When gallium(III) sulfide (R3̄c, #167) is calculated with PBEsol, the unit cell volume (hexagonal axes, Z = 6) is 538.1 Å³ and the volume per atom is 17.94 Å³.

When HfNi2Si2 (I4/mmm) is calculated with LDA, the unit cell volume (10 atoms) is 129.1 Å³.

We ran r2SCAN+U on SrCaVMoO₆ (P2₁, #4) and found that its unit cell volume (Z = 2) is 237.2 Å³.

When YScAg₂ (P4/mmm, #123) is calculated with r2SCAN+D3(BJ), the unit cell volume is 85.57 Å³, the number of formula units Z is 1 and the volume per atom is 21.39 Å³.

When LiBa2Al(CN2)4 (P212121) is calculated with r²SCAN, the unit cell volume (64 atoms) is 967.7 Å³ and the volume per atom is 15.12 Å³.

When La₈SbAs₄S₃ (R3̄m, #166) is calculated with r²SCAN, the unit cell volume (hexagonal axes, 48 atoms) is 1389 Å³.

When TaNbO₅ (Amm2, #38) is calculated with SevenNet-l3i5 (machine-learned potential), the unit cell volume (Z = 2) is 200.1 Å³.

When TaMoC₂ (P3̄m1, #164) is calculated with PBEsol, the unit cell volume is 43.47 Å³ and the number of formula units Z is 1.

We ran PBE on ordered In₀.₅Ga₀.₅P₀.₇₅Sb₀.₂₅ (Cmm2, #35) and found that its unit cell volume (16 atoms) is 416.8 Å³ and its volume per atom is 26.05 Å³.

When Zr₂CuAs₄ (P4̄m2, #115) is calculated with r²SCAN, the unit cell volume (Z = 1) is 129.7 Å³.

We ran PBEsol on TlBPAs (R3m) and found that its unit cell volume (hexagonal axes, Z = 3) is 236.6 Å³.

We ran HSE06 on LiAu2TaO4 (C2/c) and found that its unit cell volume is 417.0 Å³, its number of formula units Z is 4 and its volume per atom is 13.03 Å³.

When Bi₂VTe₅ (Pm, #6) is calculated with r2SCAN+rVV10, the unit cell volume is 2547 Å³, the number of atoms in the cell is 80 and the volume per atom is 31.84 Å³.

We ran r²SCAN on LiRhGeO4 (Imma) and found that its unit cell volume (Z = 4) is 290.6 Å³.

We ran HISS on LiMgIrSn (F-43m) and found that its unit cell volume is 254.8 Å³ and its number of atoms in the cell is 16.

When SrCaLaBiO6 (P21) is calculated with HSE06, the unit cell volume (Z = 2) is 296.2 Å³.

We ran PET-OMat-S (machine-learned potential) on KNaLiNiO₂ (I4̄m2, #119) and found that its unit cell volume (12 atoms) is 184.7 Å³.

When Li5Cu3Ti4O12 (C2/m) is calculated with r2SCAN+U, the unit cell volume is 478.6 Å³ and the number of atoms in the cell is 48.

We ran PET-OMat-S (machine-learned potential) on TaW₃Si₈ (Immm, #71) and found that its unit cell volume (Z = 2) is 334.6 Å³.

When LaCeAsTe (P2₁/m, #11) is calculated with PBE, the unit cell volume (8 atoms) is 247.6 Å³.

When LaAuAs2 (Pnma) is calculated with r2SCAN+rVV10, the unit cell volume (Z = 4) is 358.7 Å³.

When Al₄NPAs₂ (Amm2, #38) is calculated with HISS, the unit cell volume is 293.7 Å³ and the number of atoms in the cell is 16.

We ran vdW-DF3-opt2 on Zr5As2Te4 (R-3m) and found that its unit cell volume (hexagonal axes) is 793.6 Å³ and its number of atoms in the cell is 33.

When YRh7 (Fm-3m) is calculated with r²SCAN, the unit cell volume is 473.0 Å³ and the number of formula units Z is 4.

When KSr₂OsO₅ (Immm, #71) is calculated with r²SCAN, the unit cell volume is 272.9 Å³, the number of atoms in the cell is 18 and the volume per atom is 15.16 Å³.

We ran rev-vdW-DF2 on ordered AlSiTe₀.₇₅Se₀.₂₅ (Pm, #6) and found that its unit cell volume is 316.7 Å³ and its number of atoms in the cell is 12.

When OsAl (Pm-3m) is calculated with optB88-vdW, the unit cell volume is 27.52 Å³ and the number of formula units Z is 1.

We ran LDA on TaNbAsP (Imm2, #44) and found that its unit cell volume is 128.5 Å³, its number of formula units Z is 2 and its volume per atom is 16.07 Å³.

When MgY₂Au (P4/mmm, #123) is calculated with r²SCAN, the unit cell volume is 100.4 Å³ and the number of formula units Z is 1.

We ran PBEsol on copper tantalum selenide (P4̄3m, #215) and found that its unit cell volume is 175.8 Å³ and its number of atoms in the cell is 8.

When indium oxide (C2/m, #12) is calculated with LDA, the unit cell volume is 259.8 Å³, the number of atoms in the cell is 20 and the volume per atom is 12.99 Å³.

We ran r²SCAN on Cu₂MgTiS₄ (I4̄, #82) and found that its unit cell volume (Z = 2) is 313.3 Å³ and its volume per atom is 19.58 Å³.